First-principles data

* BaO2 (I41/amd): DFT (PBEsol) volume of the unit cell 285.0 Å³, number of atoms in the cell 12
* HgPt5Pd2 (I4/mmm): MACE-MPA-0 (machine-learned potential) volume of the conventional unit cell 258.0 Å³, number of formula units Z 2, volume per atom 16.13 Å³
* WNiAl (Cmmm): SG4 cell volume (Z = 4) 161.1 Å³
* PbTh3O7 (P21/m): r2SCAN meta-GGA unit cell volume 350.5 Å³, number of atoms in the cell 22
* Ba2YNbO6 (Fm-3m): r2SCAN meta-GGA unit cell volume (Z = 4) 604.8 Å³
* C2H4O2SSe (Pc): r²SCAN+D3(BJ) unit-cell volume (20 atoms) 229.2 Å³
* BaPbBr2F2 (P4mm): HSE06 hybrid DFT unit cell volume (6 atoms) 144.5 Å³, volume per atom 24.09 Å³
* SrSnO3 (Cmcm): DFT (PBE) cell volume (20 atoms) 275.2 Å³
* CdTa3S6 (P6322): r2SCAN meta-GGA cell volume (Z = 2) 394.2 Å³, volume per atom 19.71 Å³
* MgInSbSe (Pmn21): r²SCAN+rVV10 unit cell volume (Z = 2) 243.7 Å³
* rock-salt BaO (Fm-3m): r²SCAN, at 300 K with vibrations unit cell volume (Z = 4) 173.0 Å³
* ordered Cs0.5K0.5HF2 (I422): DFT (PBEsol) conventional cell volume 257.1 Å³, number of atoms in the cell 16, volume per atom 16.07 Å³
* YInGa2O6 (R3): DFT (PBEsol) unit-cell volume (hexagonal axes, 30 atoms) 346.1 Å³
* ordered GaP0.25As0.75 (P-43m): optB88-vdW unit cell volume 186.1 Å³, number of atoms in the cell 8
* Pb2STe (R-3m): DFT (PBEsol) unit cell volume (hexagonal axes) 351.6 Å³, number of formula units Z 3
* V2Si (I4/mcm): r2SCAN meta-GGA unit-cell volume (Z = 4) 157.5 Å³
* YTi2Rh3 (P4/mmm): DFT (PBEsol) cell volume (Z = 1) 96.49 Å³
* ordered Sn0.5Si0.5O2 (Pmma): OFR2 volume of the unit cell (12 atoms) 266.3 Å³
* Cd2HfGeO6 (R3): DFT (PBE) unit-cell volume (hexagonal axes) 354.8 Å³, number of formula units Z 3, volume per atom 11.83 Å³
* BaPt3AuGa (P-6m2): r2SCAN meta-GGA unit cell volume (6 atoms) 119.6 Å³, volume per atom 19.94 Å³
* Th2CI2 (P-3m1): r²SCAN+rVV10 volume of the unit cell (Z = 1) 146.3 Å³
* SrSnS3 (Cmcm): PET-MAD-S 1.6 (machine-learned potential) unit cell volume (Z = 4) 463.2 Å³, volume per atom 23.16 Å³
* Ba2Ag5Al4Ge (Amm2): r2SCAN meta-GGA cell volume V 533.3 Å³, number of formula units Z 2
* BaMn3As3 (P63/m): DFT (PBEsol) conventional cell volume (14 atoms) 264.6 Å³
* RbNiPbO4 (Pnma): PBE+U cell volume 496.7 Å³, number of formula units Z 4
* ordered TaAs0.25P0.75 (Cm): PET-OMat-S (machine-learned potential) unit cell volume 261.1 Å³, number of atoms in the cell 16
* modified-fluorite RuO2: DFT (PBE) unit cell volume 115.7 Å³, number of formula units Z 4, volume per atom 9.643 Å³
* YbV(AsO4)2 (C2/m): r²SCAN+U volume of the unit cell (24 atoms) 304.3 Å³
* Sr2NiAu3Zn4 (Amm2): AM05 cell volume V (20 atoms) 399.5 Å³
* HfGeO4 (P-4m2): SevenNet-0 (machine-learned potential) unit cell volume 65.12 Å³, number of formula units Z 1
* Cs2MgPuO6 (I4/mmm): r2SCAN meta-GGA unit cell volume 347.8 Å³, number of formula units Z 2
* MnFe2Si (Fm-3m): DFT (PBEsol) volume of the unit cell 168.2 Å³, number of formula units Z 4